{"compound": "HfCrSr2O6", "space_group": "I4/m", "method": "r2SCAN+U", "cell volume (20 atoms) [Å³]": 247.6}
{"compound": "V2RhC", "space_group": "R3m", "method": "DFT (PBEsol)", "cell volume (hexagonal axes, 12 atoms) [Å³]": 134.0}
{"compound": "VZrC2", "space_group": "C2/m", "method": "DFT (PBE)", "cell volume (Z = 4) [Å³]": 176.4}
{"compound": "InSc4N5", "space_group": "R-3m", "method": "MACE-MPA-0+D3(BJ) (machine-learned potential)", "cell volume (hexagonal axes) [Å³]": 344.9, "number of formula units Z": 3}
{"compound": "CoBiTeO6", "space_group": "P-31c", "method": "r2SCAN+U", "cell volume (Z = 2) [Å³]": 223.4}
{"compound": "HfGe4S6", "space_group": "P-1", "method": "r2SCAN+rVV10", "cell volume (11 atoms) [Å³]": 253.1}
{"compound": "hcp Au", "space_group": "P63/mmc", "method": "DFT (PBEsol)", "cell volume (2 atoms) [Å³]": 34.04, "volume per atom [Å³]": 17.02}
{"compound": "VWCP", "space_group": "R3m", "method": "PET-MAD-S 1.6 (machine-learned potential)", "cell volume (hexagonal axes, 12 atoms) [Å³]": 144.0}
{"compound": "Be7PtIr4", "space_group": "P4/mmm", "method": "r2SCAN+rVV10", "cell volume (Z = 1) [Å³]": 124.7, "volume per atom [Å³]": 10.39}
{"compound": "WV2", "space_group": "P6_3/mmc", "method": "MACE-MPA-0 (machine-learned potential)", "cell volume [Å³]": 171.0, "number of atoms in the cell": 12, "volume per atom [Å³]": 14.25}
{"compound": "AgCu3YMg", "space_group": "R3m", "method": "HSE06 hybrid DFT", "cell volume (hexagonal axes, Z = 3) [Å³]": 307.2}
{"compound": "HfRb2F6", "space_group": "Fm-3m", "method": "r2SCAN meta-GGA", "cell volume (36 atoms) [Å³]": 680.8, "volume per atom [Å³]": 18.91}
{"compound": "Sc2S2Se", "space_group": "R3m", "method": "rev-vdW-DF2", "cell volume (hexagonal axes, Z = 3) [Å³]": 327.2}
{"compound": "IrCu", "space_group": "P4/mmm", "method": "TPSS", "cell volume [Å³]": 26.27, "number of atoms in the cell": 2}
{"compound": "YbHf3O7", "space_group": "Cmcm", "method": "r2SCANh", "cell volume (Z = 4) [Å³]": 543.8, "volume per atom [Å³]": 12.36}
{"compound": "Li2Si3O7", "space_group": "Pbcm", "method": "r2SCAN meta-GGA", "cell volume [Å³]": 572.7, "number of formula units Z": 4}